{"formula": "monoclinic C₁₈H₁₀Br₂N₂O₄", "sg": "P2₁/c", "xc": "r2SCAN+D3(BJ)", "volume of the unit cell (Z = 2) [Å³]": 741.2}
{"formula": "tetragonal CuGe₂SiSr", "sg": "I4mm", "xc": "r2SCAN meta-GGA", "unit-cell volume (10 atoms) [Å³]": 191.7, "volume per atom [Å³]": 19.17}
{"formula": "trigonal Cl₆CsHgTl", "sg": "P312", "xc": "BLYP", "unit cell volume [Å³]": 353.7, "number of formula units Z": 1, "volume per atom [Å³]": 39.30}
{"formula": "MgHgSi2P4", "sg": "I-4", "xc": "r2SCAN meta-GGA", "cell volume V [Å³]": 334.9, "number of formula units Z": 2}
{"formula": "monoclinic FeNiRu₂", "sg": "C2/m", "xc": "MACE-MPA-0 (machine-learned potential)", "unit-cell volume (Z = 2) [Å³]": 102.5, "volume per atom [Å³]": 12.81}
{"formula": "tetragonal Fe₂MnPd₂Pt", "sg": "P4mm", "xc": "MACE-MPA-0 (machine-learned potential)", "cell volume V (Z = 1) [Å³]": 86.35}
{"formula": "Sr2ZrHfO6", "sg": "Pmm2", "xc": "DFT (PBEsol)", "conventional cell volume [Å³]": 140.0, "number of formula units Z": 1}
{"formula": "hexagonal B₂LaOs₃", "sg": "P6/mmm", "xc": "DFT (PBE)", "cell volume V (Z = 1) [Å³]": 83.82, "volume per atom [Å³]": 13.97}
{"formula": "rhombohedral AuInLaPd", "sg": "R3m", "xc": "DFT (PBEsol)", "unit cell volume (hexagonal axes, Z = 3) [Å³]": 268.0}
{"formula": "orthorhombic GePd₄Si", "sg": "Imma", "xc": "r2SCAN meta-GGA", "cell volume V [Å³]": 361.0, "number of formula units Z": 4, "volume per atom [Å³]": 15.04}
{"formula": "double perovskite IrLa₂O₆Zn", "xc": "r2SCAN meta-GGA", "conventional cell volume [Å³]": 252.2, "number of atoms in the cell": 20}
{"formula": "MgCdSn2O4", "sg": "Pm", "xc": "r2SCAN meta-GGA", "unit cell volume [Å³]": 133.3, "number of formula units Z": 1, "volume per atom [Å³]": 16.66}
{"formula": "tetragonal BiScSe", "sg": "I4/mmm", "xc": "PET-OMat-S (machine-learned potential)", "volume of the unit cell [Å³]": 306.8, "number of atoms in the cell": 12, "volume per atom [Å³]": 25.57}
{"formula": "trigonal BGaNP", "sg": "P3m1", "xc": "PET-OMat-S (machine-learned potential)", "unit-cell volume [Å³]": 48.22, "number of atoms in the cell": 4}
{"formula": "trigonal Au₂CaSe₂", "sg": "P3̄m1", "xc": "HSEsol", "unit cell volume [Å³]": 116.5, "number of atoms in the cell": 5}
{"formula": "rhombohedral Br₁₂MnTb₇", "sg": "R3̄", "xc": "r2SCAN meta-GGA", "volume of the conventional unit cell (hexagonal axes, Z = 3) [Å³]": 1922, "volume per atom [Å³]": 32.04}